PBEsol+SOC run on Fe2PtPdSi2 (P4mm) finished: density of states within about 0.4 eV of the Fermi energy = 0.680 states/eV per atom, largest local spin magnetic moment μ_spin = 1.773 Bohr magnetons, largest absolute orbital contribution to an atom's magnetic moment = 0.046 Bohr magnetons
DFT-r2SCAN run on MnCdAl2 (I4/mmm) finished: density of states within about 0.4 eV of the Fermi energy = 0.313 states/eV per atom, largest local spin magnetic moment μ_spin = 3.587 Bohr magnetons, local orbital moment on the most magnetic species = 0.016 Bohr magnetons
DFT-r2SCAN run on MoAl12 (Im-3) (remark: doubtful) finished: density of states within about 0.4 eV of the Fermi energy = 0.297 states/eV per atom
DFT-r2SCAN run on ZrTi7N4 (Amm2) finished: density of states within about 0.4 eV of the Fermi energy = 0.472 states/eV per atom
r2SCAN+SOC run on Ba3MgAg3 (P-1), neutral V_Mg, 28-atom cell finished: density of states within about 0.4 eV of the Fermi energy = 0.681 states/eV per atom
DFT-HSE06 run on TaIr7 (Fm-3m), neutral H_i, 32-atom cell finished: density of states within about 0.4 eV of the Fermi energy = 0.540 states/eV per atom
mBEEF run on MoVSn2S8 (P3m1) finished: density of states within about 0.4 eV of the Fermi energy = 0.158 states/eV per atom, largest local spin magnetic moment μ_spin = 1.452 Bohr magnetons
GAM run on Ba2CuAuO4 (P4/mmm) finished: density of states within about 0.4 eV of the Fermi energy = 0.882 states/eV per atom